First-principles data

We ran r2SCAN on Ba2AuIn12 intermetallic (P4/nbm, tetragonal) and found that its density of states at the Fermi level with spin-orbit coupling is 0.33 per eV per atom.